{"compound": "CrO2F2", "space_group": "P21/c", "method": "r²SCAN+rVV10", "highest phonon frequency [cm-1]": 1113, "highest longitudinal phonon frequency at gamma [cm-1]": 1113, "mean phonon frequency [cm-1]": 399, "Debye temperature of the mean phonon frequency [K]": 765, "widest phonon gap [cm-1]": 335, "zero point energy [meV/atom]": 74.2}
{"compound": "Ba4In6O13", "space_group": "Iba2", "system": "CB electrons", "method": "HSE06 with spin–orbit coupling", "highest power factor over relaxation time (300 K) [×10¹⁰ W/(m K² s)]": 2.2, "highest power factor over relaxation time (600 K) [×10¹⁰ W/(m K² s)]": 5.9, "highest power factor over relaxation time (900 K) [×10¹⁰ W/(m K² s)]": 10}
{"compound": "CoGa2F9", "space_group": "C2/m", "method": "r²SCAN+U", "hole mass (along b) [m_e]": 3.1}
{"compound": "KBaCuTeO6", "space_group": "Imm2", "system": "(121) surface", "method": "r²SCAN+rVV10", "surface energy [J/m²]": 0.7}
{"compound": "Zr2TiSiO8", "space_group": "Cmm2", "system": "Hf-for-Ti substitution, 1-in-4 replacement", "method": "HSE06", "lattice constant a [Å]": 6.518, "lattice constant b [Å]": 6.567, "lattice constant c [Å]": 6.129, "mean distance from the doped site to its 6 nearest neighbours [Å]": 2.067, "change in volume per atom [%]": 1.318}
{"compound": "Na3LiTi2F12", "space_group": "P-421c", "method": "r2SCAN", "energy above hull [meV/atom]": 0.0, "cohesive energy [eV/atom]": 4.85, "density [g/cm³]": 2.85}
{"compound": "Zr3Pt2In3", "space_group": "P-62m", "method": "r2SCAN", "electrons per atom (filled shells, In 5p)": 2.3, "band centre from the Fermi level (filled shells, In 5p) [eV]": -3.16}
{"compound": "RbBSe3", "space_group": "P21/c", "system": "H interstitial, Δμ at the growth limit of lowest defect ΔHf", "method": "r²SCAN+rVV10 with HSE06 band edges", "formation energy with Fermi level in mid gap [eV]": 1.17}
{"compound": "Cu2Au2SiSe4", "space_group": "I222", "method": "r²SCAN+D4", "shear modulus [GPa]": 18, "Young's modulus [GPa]": 45}
{"compound": "Cmcm V2B3(010) on Pmc21 AlGaN2(010) [wurtzite (10-10)]", "method": "r²SCAN+rVV10", "remark": "this method failed a lab check: work of separation", "work of separation [J/m²]": 3.02}
{"compound": "BaCaCoO4", "space_group": "P21/m", "method": "r²SCAN+U", "bulk over shear modulus": 3.15, "longitudinal sound speed [km/s]": 4.40, "transverse sound speed [km/s]": 2.08, "mean sound speed [km/s]": 2.34, "Debye temperature [K]": 277, "minimum lattice thermal conductivity [W/(m K)]": 0.75}
{"compound": "BaGa2Br8", "space_group": "P2/c", "method": "r²SCAN+rVV10", "nearest neighbours (Ga–Br) [Å]": 2.34, "nearest neighbours (Ba–Br) [Å]": 3.30}
{"compound": "In2Te3", "space_group": "Imm2", "system": "for T = 300 K", "measured": "In2Te3 (β, sphalerite, F-43m): thermal conductivity = 0.695 W/(m K) (300 K, lattice part)", "method": "r²SCAN+rVV10", "lattice thermal conductivity [W/(m K)]": 1.8, "isotopically pure lattice thermal conductivity [W/(m K)]": 1.8, "lattice thermal conductivity in 100 nm grains [W/(m K)]": 1.4, "lattice thermal diffusivity [mm²/s]": 1.6, "isochoric heat capacity [MJ/(m³ K)]": 1.12, "heat capacity weighted anharmonic linewidth percent of frequency": 1.9}
{"compound": "BaCa2(CO3)2F2", "space_group": "Cmcm", "system": "F antisite on the O site, 16h position, fractional coordinates 0.2, 0.16, 0.13, optimal growth conditions for forming this defect", "method": "r²SCAN with HSE06 band edges", "formation energy with Fermi level in mid gap [eV]": 2.33}
{"compound": "rock-salt GaTe", "space_group": "Fm-3m", "system": "+0.5% uniaxial strain along [110]", "measured": "unstrained GaTe (layered, C2/m): band gap = 1.8 eV (0 K)", "method": "vdW-DF3-opt1", "calculated band gap [eV]": 0.0}
{"compound": "Be2SSe", "space_group": "P-4m2", "system": "at 3 GPa", "method": "HSE06", "calculated smallest direct gap [eV]": 3.552}